Computed values

We ran rev-vdW-DF2 on In₄Ge₄Te₃S (Pm) and found that its unit-cell volume is 364.2 Å³ and its number of atoms in the cell is 12. We ran MACE-MPA-0 (machine-learned potential) on In₅P₂As₂Sb (I4̄m2) and found that its unit-cell volume (20 atoms) is 591.9 Å³ and its volume per atom is 29.60 Å³. We ran HSE03 on ScInO₂ (P6₃/mmc) and found that its cell volume V (8 atoms) is 112.4 Å³ and its volume per atom is 14.04 Å³. When Co₈CuIrAl₁₀ (P2/m) is calculated with DFT-PBEsol, the unit cell volume (Z = 1) is 233.2 Å³.